DFT results

[SCAN] HgBe3Te4 (P-43m): V/N = 25.1 Å³/atom